## AcRe2O8Br [C2/m]
DFT (r2SCAN) results
convex hull distance ΔE_hull: 20 meV atom⁻¹
cohesive energy of the solid: 5.74 eV per atom
D_calc: 4.99 g/cm^3
ΔE_f with SOC: -2.170 eV per atom

## C11H17NO9Zn [P1]
r2SCAN+rVV10 results
convex hull distance ΔE_hull: 110 meV atom⁻¹
cohesive energy of the solid: 4.67 eV per atom
D_calc: 1.74 g/cm^3

## Ca2YbRuO6 [P21/c]
DFT (r2SCAN) results
convex hull distance ΔE_hull: 0.0 meV atom⁻¹
cohesive energy of the solid: 5.59 eV per atom
D_calc: 6.00 g/cm^3
ΔE_f with SOC: -2.654 eV per atom

## Cs2HfCl6 [Fm-3m]
r2SCAN+rVV10 results
convex hull distance ΔE_hull: 0.0 meV atom⁻¹
cohesive energy of the solid: 4.20 eV per atom
D_calc: 4.01 g/cm^3
ΔE_f with SOC: -2.413 eV per atom
lab value: density = 3.9 g/cm³ (single crystal)

## MnTiTeO6 [P-31c]
r2SCAN+U results
convex hull distance ΔE_hull: 30 meV atom⁻¹
D_calc: 5.15 g/cm^3
ΔE_f with SOC: -2.092 eV per atom

## Ca2V3O8 [C2/m]
r2SCAN+U results
convex hull distance ΔE_hull: 23 meV atom⁻¹
D_calc: 3.83 g/cm^3

## CsHgBr2 [I-42m]
r2SCAN+rVV10 results
convex hull distance ΔE_hull: 36 meV atom⁻¹
cohesive energy of the solid: 2.36 eV per atom
D_calc: 5.47 g/cm^3
ΔE_f with SOC: -1.237 eV per atom

## Cs2SeBr4 [I4/mmm]
r2SCAN+rVV10 results
convex hull distance ΔE_hull: 59 meV atom⁻¹
cohesive energy of the solid: 2.70 eV per atom
D_calc: 3.83 g/cm^3

## Li8NpS6 [R-3]
DFT (r2SCAN) results
convex hull distance ΔE_hull: 0.0 meV atom⁻¹
cohesive energy of the solid: 3.91 eV per atom
D_calc: 3.10 g/cm^3
ΔE_f with SOC: -1.593 eV per atom

## RbLaSiSe4 [P21]
r2SCAN+rVV10 results
convex hull distance ΔE_hull: 0.0 meV atom⁻¹
cohesive energy of the solid: 4.47 eV per atom
D_calc: 4.52 g/cm^3

## Ba2Ca3Sb4 [P21/c]
r2SCAN+rVV10 results
convex hull distance ΔE_hull: 0.0 meV atom⁻¹
cohesive energy of the solid: 3.74 eV per atom
D_calc: 4.82 g/cm^3
ΔE_f with SOC: -1.269 eV per atom

## RbCu2Br3 [Cmcm]
r2SCAN+rVV10 results
convex hull distance ΔE_hull: 5 meV atom⁻¹
cohesive energy of the solid: 3.15 eV per atom
D_calc: 4.62 g/cm^3

## CaTi2O4 [I41/a]
r2SCAN+U results
convex hull distance ΔE_hull: 72 meV atom⁻¹
D_calc: 3.75 g/cm^3

## RaCoCl4 [I41/amd]
r2SCAN+U+rVV10 results
convex hull distance ΔE_hull: 67 meV atom⁻¹
D_calc: 3.57 g/cm^3
ΔE_f with SOC: -1.909 eV per atom

## C14H14ClNO4 [P-1]
r2SCAN+rVV10 results
convex hull distance ΔE_hull: 268 meV atom⁻¹
cohesive energy of the solid: 4.90 eV per atom
D_calc: 1.56 g/cm^3

## Tl6Fe3Cl14 [P1]
r2SCAN+U+rVV10 results
convex hull distance ΔE_hull: 23 meV atom⁻¹
D_calc: 4.74 g/cm^3
ΔE_f with SOC: -1.095 eV per atom